- orthorhombic GeSiTi2 (Cmmm): DFT (LDA) cell volume V 116.1 Å³, number of formula units Z 2
- rhombohedral AlGa3N3P (R3m): DFT-r2SCAN unit cell volume (hexagonal axes) 315.9 Å³, number of atoms in the cell 24, volume per atom 13.16 Å³
- tetragonal S2Sc2Te (I4/mmm): DFT-PBEsol unit cell volume 224.5 Å³, number of formula units Z 2, volume per atom 22.45 Å³
- HfNb3 (P4/mmm): optB88-vdW conventional cell volume 75.69 Å³, number of formula units Z 1
- monoclinic intermetallic AlCu (P21/m): vdW-DF-C09 conventional cell volume 54.14 Å³, number of atoms in the cell 4, volume per atom 13.53 Å³
- plattnerite (lead dioxide): DFT-PBEsol volume of the unit cell 85.20 Å³, number of atoms in the cell 6, volume per atom 14.20 Å³
- monoclinic AlKSSe (C2): DFT-PBEsol conventional cell volume (16 atoms) 504.4 Å³
- tetragonal intermetallic Pt4Cu (I4/m): EAM (force field) unit cell volume (Z = 2) 141.5 Å³
- ordered Hf0.5Zr0.5O2 (Pc): DFT-r2SCAN cell volume 139.2 Å³, number of atoms in the cell 12
- trigonal AgAsSe (P-3m1): DFT (LDA) conventional cell volume 151.9 Å³, number of atoms in the cell 6
- trigonal HfS2Se4W2 (P3m1): rev-vdW-DF2 unit cell volume (9 atoms) 192.4 Å³
- orthorhombic rubidium tin bromide (Pnma): DFT-r2SCAN cell volume (20 atoms) 740.6 Å³
- tetragonal GeHfRu2 (P4/mmm): DFT-PBE cell volume V 62.03 Å³, number of formula units Z 1, volume per atom 15.51 Å³
- hexagonal indium nitride (P-6m2): GFN1-xTB (tight binding) cell volume 30.46 Å³, number of atoms in the cell 2, volume per atom 15.23 Å³
- hexagonal zirconium monotelluride (P63mc): DFT-r2SCAN volume of the unit cell (4 atoms) 115.1 Å³
- monoclinic zinc hafnium oxide (Zn2HfO4) (C2/m): DFT-HSE06 unit cell volume 179.9 Å³, number of atoms in the cell 14, volume per atom 12.85 Å³
- tetragonal strontium calcium titanium oxide (SrCa2Ti2O7) (P42/mnm): DFT-r2SCAN unit cell volume (48 atoms) 585.6 Å³
- cubic lutetium platinum oxide (Lu2Pt2O7) (Fd-3m): MACE-MPA-0 (machine-learned potential) unit-cell volume (88 atoms) 1043 Å³
- rhombohedral copper gold sulfide (Cu3AuS2) (R32): DFT-r2SCAN volume of the unit cell (hexagonal axes) 339.6 Å³, number of atoms in the cell 18, volume per atom 18.87 Å³
- HfZr2N3 (P-3m1): DFT-PBEsol unit cell volume 70.00 Å³, number of formula units Z 1
- orthorhombic GeSc3Te2 (Fddd): DFT-r2SCAN cell volume V (Z = 16) 2311 Å³, volume per atom 24.07 Å³
- tetragonal palladium oxide: DFT-PBEsol volume of the conventional unit cell 49.15 Å³, number of atoms in the cell 4, volume per atom 12.29 Å³
- tetragonal barium platinum arsenide (BaPt2As) (I-42d): DFT-PBEsol unit cell volume 432.6 Å³, number of formula units Z 4
- cubic intermetallic SrCaAl4 (F-43m): DFT-r2SCAN volume of the unit cell 536.9 Å³, number of formula units Z 4